Crystal	Space group	Theory	Result
Li2BaCl4	I-42d	r²SCAN+rVV10	hull distance 66 meV atom⁻¹; cohesive energy per atom 3.98 eV per atom; density 2.78 g/cm3
Pu2Cs3Cl8	P-1	r²SCAN+rVV10	hull distance 34 meV atom⁻¹; cohesive energy per atom 3.95 eV per atom; density 4.27 g/cm3; ΔHf (incl. SOC) -2.361 eV per atom
NpYCs2Se4	P2/m	r²SCAN+rVV10	hull distance 3 meV atom⁻¹; cohesive energy per atom 4.62 eV per atom; density 5.71 g/cm3
BiSrKCl6	P-31c	r²SCAN+rVV10	hull distance 49 meV atom⁻¹; cohesive energy per atom 3.49 eV per atom; density 3.11 g/cm3; ΔHf (incl. SOC) -1.967 eV per atom
CaLa2PtO6	P21/c	r2SCAN	hull distance 0.0 meV atom⁻¹; cohesive energy per atom 6.04 eV per atom; density 7.33 g/cm3; ΔHf (incl. SOC) -2.787 eV per atom
PtC4O2N2H10Cl2	P-1	r²SCAN+rVV10	hull distance 352 meV atom⁻¹; cohesive energy per atom 4.03 eV per atom; density 2.94 g/cm3; ΔHf (incl. SOC) -0.300 eV per atom
BaNa4P2	R-3m	r²SCAN+rVV10	hull distance 19 meV atom⁻¹; cohesive energy per atom 2.65 eV per atom; density 2.77 g/cm3
V2KSbO8	C2/m	r2SCAN	hull distance 0.0 meV atom⁻¹; cohesive energy per atom 5.21 eV per atom; density 3.40 g/cm3; ΔHf (incl. SOC) -2.252 eV per atom